First-principles data

TlCdN$_{3}$O$_{6}$ (R3, #146) by r²SCAN => heat capacity C$_{v}$ at 50 K 77 J/(mol K), heat capacity C$_{v}$ at 100 K 133 J/(mol K), heat capacity C$_{v}$ at 200 K 176 J/(mol K), heat capacity C$_{v}$ at 298 K 197 J/(mol K), heat capacity C$_{v}$ at 600 K 236 J/(mol K), heat capacity C$_{v}$ at 1000 K 257 J/(mol K)
CuLaOSe (P4/nmm, #129) by r²SCAN => heat capacity C$_{v}$ at 50 K 34.8 J/(mol K), heat capacity C$_{v}$ at 100 K 62.4 J/(mol K), heat capacity C$_{v}$ at 200 K 84.0 J/(mol K), heat capacity C$_{v}$ at 298 K 91.6 J/(mol K), heat capacity C$_{v}$ at 600 K 97.6 J/(mol K), heat capacity C$_{v}$ at 1000 K 98.8 J/(mol K)
MoF$_{5}$ (C2/m, #12) by r2SCAN+U+rVV10 => heat capacity C$_{v}$ at 50 K 31.8 J/(mol K), heat capacity C$_{v}$ at 100 K 67.8 J/(mol K), heat capacity C$_{v}$ at 200 K 102.6 J/(mol K), heat capacity C$_{v}$ at 298 K 120.0 J/(mol K), heat capacity C$_{v}$ at 600 K 139.8 J/(mol K), heat capacity C$_{v}$ at 1000 K 145.8 J/(mol K)
SmVO4 (I41/a) by r²SCAN => heat capacity C$_{v}$ at 50 K 16.8 J/(mol K), heat capacity C$_{v}$ at 100 K 48.6 J/(mol K), heat capacity C$_{v}$ at 200 K 89.4 J/(mol K), heat capacity C$_{v}$ at 298 K 111.0 J/(mol K), heat capacity C$_{v}$ at 600 K 136.8 J/(mol K), heat capacity C$_{v}$ at 1000 K 144.6 J/(mol K)
delta′-NbN (P6$_{3}$/mmc, #194) by r²SCAN => heat capacity C$_{v}$ at 50 K 2.0 J/(mol K), heat capacity C$_{v}$ at 100 K 11.0 J/(mol K), heat capacity C$_{v}$ at 200 K 27.4 J/(mol K), heat capacity C$_{v}$ at 298 K 36.8 J/(mol K), heat capacity C$_{v}$ at 600 K 46.0 J/(mol K), heat capacity C$_{v}$ at 1000 K 48.4 J/(mol K) [measured: NbN (phase not stated): heat capacity 10.41 cal/(mol K) (293 K)]
MnCo$_{4}$S$_{8}$ (C2/m, #12) by r²SCAN => heat capacity C$_{v}$ at 50 K 38 J/(mol K), heat capacity C$_{v}$ at 100 K 131 J/(mol K), heat capacity C$_{v}$ at 200 K 246 J/(mol K), heat capacity C$_{v}$ at 298 K 285 J/(mol K), heat capacity C$_{v}$ at 600 K 313 J/(mol K), heat capacity C$_{v}$ at 1000 K 320 J/(mol K)
Rb2P3 (Fmmm) by r2SCAN+rVV10 => heat capacity C$_{v}$ at 50 K 53.5 J/(mol K), heat capacity C$_{v}$ at 100 K 82.0 J/(mol K), heat capacity C$_{v}$ at 200 K 104.5 J/(mol K), heat capacity C$_{v}$ at 298 K 114.0 J/(mol K), heat capacity C$_{v}$ at 600 K 121.5 J/(mol K), heat capacity C$_{v}$ at 1000 K 123.5 J/(mol K)
Sr$_{4}$NaSb$_{3}$O$_{12}$ (P2$_{1}$/c, #14) by r²SCAN => heat capacity C$_{v}$ at 50 K 74 J/(mol K), heat capacity C$_{v}$ at 100 K 190 J/(mol K), heat capacity C$_{v}$ at 200 K 332 J/(mol K), heat capacity C$_{v}$ at 298 K 400 J/(mol K), heat capacity C$_{v}$ at 600 K 468 J/(mol K), heat capacity C$_{v}$ at 1000 K 488 J/(mol K)
vacancy-ordered double perovskite SnCs$_{2}$Cl$_{6}$ by r2SCAN+rVV10 => heat capacity C$_{v}$ at 50 K 97.2 J/(mol K), heat capacity C$_{v}$ at 100 K 158.4 J/(mol K), heat capacity C$_{v}$ at 200 K 201.6 J/(mol K), heat capacity C$_{v}$ at 298 K 213.3 J/(mol K), heat capacity C$_{v}$ at 600 K 221.4 J/(mol K), heat capacity C$_{v}$ at 1000 K 223.2 J/(mol K)
Mg7FeSi4O16 (P-1) by r2SCAN+U => heat capacity C$_{v}$ at 50 K 28 J/(mol K), heat capacity C$_{v}$ at 100 K 137 J/(mol K), heat capacity C$_{v}$ at 200 K 350 J/(mol K), heat capacity C$_{v}$ at 298 K 473 J/(mol K), heat capacity C$_{v}$ at 600 K 619 J/(mol K), heat capacity C$_{v}$ at 1000 K 666 J/(mol K)
Sc$_{4}$BCl$_{6}$ (Pbam, #55) by r²SCAN => heat capacity C$_{v}$ at 50 K 47 J/(mol K), heat capacity C$_{v}$ at 100 K 136 J/(mol K), heat capacity C$_{v}$ at 200 K 218 J/(mol K), heat capacity C$_{v}$ at 298 K 245 J/(mol K), heat capacity C$_{v}$ at 600 K 266 J/(mol K), heat capacity C$_{v}$ at 1000 K 272 J/(mol K)
ScAuS$_{2}$ (R$\bar{3}$m, #166) by r²SCAN => heat capacity C$_{v}$ at 50 K 30.0 J/(mol K), heat capacity C$_{v}$ at 100 K 54.8 J/(mol K), heat capacity C$_{v}$ at 200 K 81.2 J/(mol K), heat capacity C$_{v}$ at 298 K 90.0 J/(mol K), heat capacity C$_{v}$ at 600 K 97.2 J/(mol K), heat capacity C$_{v}$ at 1000 K 98.8 J/(mol K)